First-principles data

With r²SCAN+rVV10, we obtain for Fd-3m MgAl2O4(110) on Im-3m Nb(110) (remark: an idealized interface; this method failed its lab check) a reciprocal of the frozen-ion interface capacitance per unit area of -1.6 m²/F and an additional equivalent oxide thickness (EOT) with clamped ions of -0.6 Å.
Calculations on LaOF(001) on Ru(10-10) with r²SCAN+rVV10 (remark: an idealized interface; this method failed its lab check) yield a reciprocal of the frozen-ion interface capacitance per unit area of -1.0 m²/F and an additional equivalent oxide thickness (EOT) with clamped ions of -0.3 Å.